Computed values

Li3Sr3MgGa5Al8N16 (P1) | r2SCAN meta-GGA | shear modulus 83 GPa | Young's modulus 206 GPa
LiCr(SeO3)2 (P3, No. 143) | r²SCAN+U | shear modulus 42 GPa | Young's modulus 100 GPa
BaAuIn2Si (I4mm, No. 107) | r2SCAN meta-GGA | shear modulus 28.3 GPa | Young's modulus 73.3 GPa | Poisson ratio 0.29 | density 7.79 g/cm³ | hydrostatic bulk modulus 59.2 GPa | universal anisotropy index 0.48
Nb4SiB (P4/mcc, No. 124) | r2SCAN meta-GGA | shear modulus 135 GPa | Young's modulus 335 GPa | Poisson ratio 0.24 | density 7.58 g/cm³ | hydrostatic bulk modulus 213 GPa | universal anisotropy index 0.12
ordered Sr0.5Ca0.5Al2 (F-43m, No. 216) | r2SCAN meta-GGA | shear modulus 41 GPa | Young's modulus 99 GPa
Zr2Ni2In (P4/mbm, No. 127) | r2SCAN meta-GGA | shear modulus 65 GPa | Young's modulus 168 GPa
Ca7In3N2 (Cmmm, No. 65) | r2SCAN meta-GGA | shear modulus 34 GPa | Young's modulus 82 GPa
V6C2N (P-31m, No. 162) | r2SCAN meta-GGA | shear modulus 147 GPa | Young's modulus 373 GPa | Poisson ratio 0.27 | density 5.98 g/cm³ | hydrostatic bulk modulus 273 GPa | universal anisotropy index 0.13
AgIrS2 (R-3m, No. 166) | r2SCAN meta-GGA | shear modulus 29.0 GPa | Young's modulus 79.9 GPa | Poisson ratio 0.38 | density 7.71 g/cm³ | hydrostatic bulk modulus 106 GPa | universal anisotropy index 4.9
CaLa2Sn9 (P4/mmm, No. 123) | r2SCAN meta-GGA | shear modulus 26.1 GPa | Young's modulus 67.9 GPa | Poisson ratio 0.30 | density 7.03 g/cm³ | hydrostatic bulk modulus 56.0 GPa | universal anisotropy index 0.40
CuGe2As3 (Cc, No. 9) | r²SCAN+rVV10 | shear modulus 43 GPa | Young's modulus 108 GPa
VWO5 (Pnma, No. 62) | r2SCAN meta-GGA | shear modulus 40 GPa | Young's modulus 106 GPa